First-principles data

K2Na3LiSb2 (P-4m2), element: Li
functional: PET-MAD, harmonic (on a structure that the potential relaxed and DFT didn't)
ω_upper/ω_lower of the lowest phonon gap (MLIP, 1 if none): 1.12
zero-point energy from a machine-learned potential: 23.7 meV/atom
MLIP vibrational entropy S_vib at 298 K: 320.8 J/(mol K)
lattice specific heat Cv at 298 K (harmonic phonons, ML potential): 192.0 J/(mol K)
average vibrational frequency of Li from a machine-learning potential: 206 cm^-1
1D u_rms (Li, 298 K, ML potential): 0.212 Å

FeO (R-3m)
functional: a learned potential, harmonic, at constant volume, on a structure that the potential relaxed and DFT didn't
lattice specific heat Cv at 298 K (harmonic phonons, ML potential): 40.8 J/(mol K)
measured: FeO (Fm-3m): heat capacity 48.1 J/(mol K) (298 K)

hexagonal CsK₂Zn₃As₃ (P6₃/mcm, hexagonal), element: K
functional: harmonic phonons (PBEsol, with r2SCAN's Born charges)
edge ratio ν_high/ν_low of the lowest-frequency vibrational band gap calculated with PBEsol (1 if no gap opens): 1.05
phonon zero-point energy (ZPE) with the PBEsol functional: 22.8 meV/atom
PBEsol vibrational entropy S_vib at 298 K: 378.0 J/(mol K)
harmonic lattice specific heat at 298 K computed with the PBEsol functional: 216.0 J/(mol K)
PBEsol potassium phonon band center: 95 cm^-1
mean force constant of K (PBEsol): 21 N/m

rhombohedral PdZnF₆ (R3̄, rhombohedral)
functional: PET-OMAD-S (machine-learned potential)
min. optical phonon freq. at Γ (imag. as negative): 131.7 cm^-1
average linear thermal expansion coefficient at 300 K: 21.91 ×10⁻⁶ K⁻¹
mode-averaged Grüneisen parameter at T = 300 K: 0.757
isobaric heat capacity at 300 K: 168.00 J/(mol K)
standard entropy at 298.15 K: 189.20 J/(mol K)

cubic CdSe (F4̄3m, cubic)
functional: a learned potential, quasi-harmonic to first order, at constant pressure, on a structure that the potential relaxed and DFT didn't
MLIP-predicted specific heat at constant pressure at 300 K: 48.0 J/(mol K)
measured: CdSe (P63mc): heat capacity 48.2 J/(mol K)

monoclinic Tl₂Bi₂Te₃Se (Cm, monoclinic)
functional: PET-OMAD-S (machine-learned potential)
average linear thermal expansion coefficient at 300 K: 20.69 ×10⁻⁶ K⁻¹
mode-averaged Grüneisen parameter at T = 300 K: 1.543
isobaric heat capacity at 300 K: 202.96 J/(mol K)
standard entropy at 298.15 K: 439.60 J/(mol K)

cubic Au₂Bi (Fd3̄m, cubic)
functional: PET-OMAD-S (machine-learned potential)
min. optical phonon freq. at Γ (imag. as negative): 13.10 cm^-1
average linear thermal expansion coefficient at 300 K: 19.17 ×10⁻⁶ K⁻¹
mode-averaged Grüneisen parameter at T = 300 K: 3.512
isobaric heat capacity at 300 K: 78.39 J/(mol K)
standard entropy at 298.15 K: 167.91 J/(mol K)

fluorite CaF₂
functional: PET-OMAD-S (machine-learned potential)
min. optical phonon freq. at Γ (imag. as negative): 250.0 cm^-1
average linear thermal expansion coefficient at 300 K: 19.35 ×10⁻⁶ K⁻¹
mode-averaged Grüneisen parameter at T = 300 K: 1.767
isobaric heat capacity at 300 K: 67.83 J/(mol K)
standard entropy at 298.15 K: 69.48 J/(mol K)
measured: linear thermal expansion coefficient 19 10⁻⁶/K (293 K), Grüneisen parameter 1.723 (fluorite, 273.15 K), heat capacity 66.3 J/(mol K) (fluorite, 273 K), standard entropy 68.87 J/(mol K) (fluorite, 298 K)

monoclinic LiNiO₂ (C2/m, monoclinic)
functional: a learned potential, quasi-harmonic to first order, at constant pressure, on a structure that the potential relaxed and DFT didn't
MLIP-predicted specific heat at constant pressure at 300 K: 76.4 J/(mol K)

half-Heusler TaFeSb (F-43m), element: Sb
functional: r2SCAN, harmonic, at constant volume
lattice specific heat at 298 K in the harmonic approximation (r2SCAN): 69.0 J/(mol K)

tetragonal Hf₃TiN₄ (P4/mmm, tetragonal)
functional: PET-OMAD-S (machine-learned potential)
standard entropy at 298.15 K: 167.36 J/(mol K)

rock-salt CaO (Fm-3m)
functional: DFT-PBE
average linear thermal expansion coefficient at 300 K: 12.83 ×10⁻⁶ K⁻¹
mode-averaged Grüneisen parameter at T = 300 K: 1.623
isobaric heat capacity at 300 K: 43.42 J/(mol K)
standard entropy at 298.15 K: 41.72 J/(mol K)
measured: linear thermal expansion coefficient 13 10⁻⁶/K (mean value up to 1200 C), Grüneisen parameter 1.19 (lime, 298 K), heat capacity 42.12 J/(mol K) (298 K), standard entropy 38.1 J/(mol K) (cubic, 298 K)

rock-salt PrBi
functional: PBEsol, quasi-harmonic to first order, at constant pressure, with the electrons' part, if any
isobaric heat capacity Cp at 300 K (PBEsol): 50.0 J/(mol K)

Dy3Hg2CdSn2 (Cmcm)
functional: PBEsol, quasi-harmonic to first order, at constant pressure, with the electrons' part, if any
isobaric heat capacity Cp at 300 K (PBEsol): 204.8 J/(mol K)

MgO, external pressure of 3 GPa
functional: DFT-PBEsol
average linear thermal expansion coefficient at 300 K: 9.876 ×10⁻⁶ K⁻¹
mode-averaged Grüneisen parameter at T = 300 K: 1.516
isobaric heat capacity at 300 K: 37.30 J/(mol K)
standard entropy at 298.15 K: 26.88 J/(mol K)
measured: MgO (Fm-3m) at ambient pressure: linear thermal expansion coefficient 14 10⁻⁶/K (ceramic, average), heat capacity 37.8 J/(mol K), standard entropy 6.55 cal/(mol K) (298 K, heat capacity integration); MgO (periclase, Fm-3m) at ambient pressure: Grüneisen parameter 1.54 (298 K)

tetragonal Ta₂NiH₂ (I4̄, tetragonal), element: H
functional: a learned potential, harmonic, on a structure that the potential relaxed and DFT didn't
ω_upper/ω_lower of the lowest phonon gap (MLIP, 1 if none): 1.12
zero-point energy from a machine-learned potential: 111.5 meV/atom
MLIP vibrational entropy S_vib at 298 K: 110.5 J/(mol K)
average vibrational frequency of H from a machine-learning potential: 1275 cm^-1
1D u_rms (H, 298 K, ML potential): 0.134 Å